Calculated properties

r2SCAN with HSE06 band edges run on TiMn2 on 4H-SiC(0001) (remark: this method failed its lab check) finished: electron barrier = 1.50 eV, hole barrier = 1.63 eV
r2SCAN+rVV10 with HSE06 band edges run on hexagonal NbSi2(10-10)/thortveitite-type In2Si2O7(010) contact (remark: this method failed a lab check: a barrier's change between two metals on one substrate) finished: electron barrier = 0.59 eV, hole barrier = 4.19 eV
r2SCAN+rVV10 with HSE06 band edges run on Ti(0001) on a Sc2Si2O7(110) (thortveitite structure) substrate finished: electron barrier = 1.27 eV
hybrid DFT (HSE06) run on Te in place of Si at the interface of NiSi(100) on Si(111), 1.3×10¹⁴ per cm² (remark: an idealized interface; the same calculation in r2SCAN failed its lab check) finished: electron barrier = 0.41 eV, hole barrier = 0.74 eV
r2SCAN+rVV10 with HSE06 band edges run on cubic Ca(100)/cubic SrO(100) contact (remark: this method failed a lab check: a barrier's change between two metals on one substrate) finished: electron barrier = -0.0334 eV, hole barrier = 4.81 eV
r2SCAN+rVV10 with HSE06 band edges run on Pmmn Cu3Sn(001) on Pnma BaCO3(100) (remark: this method failed a lab check: a barrier's change between two metals on one substrate) finished: electron barrier = 3.01 eV, hole barrier = 3.26 eV
r2SCAN+rVV10 with HSE06 band edges run on P6/mmm BaAg5(11-21) on P63mc AlN(11-20) (remark: this method failed a lab check: a barrier's change between two metals on one substrate) finished: electron barrier = 2.63 eV, hole barrier = 3.01 eV
r2SCAN with HSE06 band edges run on Si(111) covered by V4As3 (remark: this method failed its lab check) finished: electron barrier = 0.64 eV, hole barrier = 0.48 eV
r2SCAN+rVV10 with HSE06 band edges run on Pm-3m LiTl(100) on Pmn21 Cu2CdSiSe4(110) (remark: this method failed a lab check: a barrier's change between two metals on one substrate) finished: electron barrier = 0.02 eV, hole barrier = 1.55 eV
r2SCAN+rVV10 with HSE06 band edges run on cubic ScPt3(110)/monoclinic PbTi3O7(100) contact (remark: this method failed a lab check: a barrier's change between two metals on one substrate) finished: electron barrier = 0.497 eV, hole barrier = 2.79 eV
r2SCAN with HSE06 band edges run on Si(100) covered by Ca2In (remark: this method failed its lab check) finished: electron barrier = 0.23 eV, hole barrier = 0.89 eV
r2SCAN with HSE06 band edges run on ZnO(000-1) covered by CuTe (remark: this method failed its lab check) finished: electron barrier = 0.73 eV, hole barrier = 1.77 eV
r2SCAN with HSE06 band edges run on Ti2Pd3 on ZnTe(001) (remark: this method failed its lab check) finished: electron barrier = 1.13 eV, hole barrier = 0.83 eV
r2SCAN+rVV10 with HSE06 band edges run on B2 NdZn(110)/hexagonal ZnO(11-20) contact (remark: this method failed a lab check: a barrier's change between two metals on one substrate; 4f levels left out) finished: electron barrier = -0.0767 eV, hole barrier = 2.60 eV
r2SCAN+rVV10 with HSE06 band edges run on P6/mmm YSi2(10-11) on C2/c Nb2O5(100) (remark: this method failed a lab check: a barrier's change between two metals on one substrate) finished: electron barrier = 0.30 eV, hole barrier = 3.81 eV
r2SCAN with HSE06 band edges run on AlP(001) covered by NiSi (remark: this method failed a lab check: a barrier's change between two contacts on one III–V crystal; this method failed a lab check: a barrier's change between two nitrides or other such compounds on Si or Ge) finished: electron barrier = 0.662 eV, hole barrier = 1.60 eV
r2SCAN with HSE06 band edges run on Si(110) covered by Cr3Si, with Zn segregation (remark: this method failed its lab check) finished: electron barrier = 0.45 eV, hole barrier = 0.66 eV
r2SCAN with HSE06 band edges run on In2AsP(110) covered by Ba (remark: this method failed a lab check: a barrier's change between two contacts on one III–V crystal; this method failed a lab check: a barrier's change between two nitrides or other such compounds on Si or Ge) finished: electron barrier = -0.11 eV, hole barrier = 0.86 eV
r2SCAN+rVV10 with HSE06 band edges run on monolayer α-In2Se3 (tetrahedral In down) on Mo(111) (remark: the sheet didn't stay whole; this method failed a lab check: a barrier's change between two contacts, against spectra) finished: electron barrier = 0.419 eV, hole barrier = 1.12 eV
r2SCAN+rVV10 with HSE06 band edges run on Fm-3m Al(110) on P-31m Li2ZrF6(10-10) (remark: this method failed a lab check: a barrier's change between two metals on one substrate) finished: electron barrier = 2.21 eV, hole barrier = 6.77 eV
r2SCAN+rVV10 with HSE06 band edges run on orthorhombic Nb2C(100)/hexagonal ZnO(10-10) contact (remark: this method failed a lab check: a barrier's change between two metals on one substrate) finished: electron barrier = -0.07 eV, hole barrier = 2.59 eV
r2SCAN with HSE06 band edges run on GaP(100) covered by MoSi2 (remark: this method failed a lab check: a barrier's change between two contacts on one III–V crystal; this method failed a lab check: a barrier's change between two nitrides or other such compounds on Si or Ge) finished: electron barrier = 1.04 eV, hole barrier = 1.20 eV
r2SCAN+rVV10 with HSE06 band edges run on β-Ta2N(10-10)/C-type Lu2O3(100) contact (remark: this method failed a lab check: a barrier's change between two metals on one substrate) finished: electron barrier = 1.47 eV, hole barrier = 4.24 eV
r2SCAN+rVV10 with HSE06 band edges run on CoSi2(111)/SnSe monolayer contact (remark: the sheet didn't stay whole; this method failed a lab check: a barrier's change between two contacts, against spectra) finished: electron barrier = 1.008 eV, hole barrier = 0.537 eV
r2SCAN with HSE06 band edges run on BeTe(001) covered by PtIn2 (remark: this method failed its lab check) finished: electron barrier = 1.82 eV, hole barrier = 0.59 eV
r2SCAN with HSE06 band edges run on H-terminated diamond(100) covered by Ti3Pd5 (remark: this method failed its lab check) finished: electron barrier = 4.82 eV, hole barrier = 0.47 eV
r2SCAN with HSE06 band edges run on c-BN(110) covered by Ni2Ga3 (remark: this method failed its lab check) finished: electron barrier = 2.56 eV, hole barrier = 3.22 eV
r2SCAN+rVV10 with HSE06 band edges run on Os(0001) on a CuAlO2(01−12) (delafossite structure) substrate finished: electron barrier = 1.98 eV
hybrid DFT (HSE06) run on HfN(111)//GaN(0001) interface, C on N site, 2.85 × 10¹⁴ atoms per square centimeter (remark: the cell has a built-in field; a lone dopant may differ; an idealized interface; the same calculation in r2SCAN failed its lab check on Si and Ge) finished: electron barrier = 0.84 eV, hole barrier = 2.36 eV
r2SCAN with HSE06 band edges run on 3C-SiC(100) covered by MgB2 (remark: this method failed its lab check) finished: electron barrier = 0.31 eV, hole barrier = 1.92 eV
r2SCAN+rVV10 with HSE06 band edges run on NaCl-type NdSb(100)/cubic BaSnO3(100) contact (remark: this method failed a lab check: a barrier's change between two metals on one substrate; 4f levels left out) finished: electron barrier = -0.232 eV, hole barrier = 2.82 eV
r2SCAN+rVV10 with HSE06 band edges run on hexagonal Ru(0001)/t-ZrO2(101) contact (remark: this method failed a lab check: a barrier's change between two metals on one substrate) finished: electron barrier = 1.90 eV, hole barrier = 3.79 eV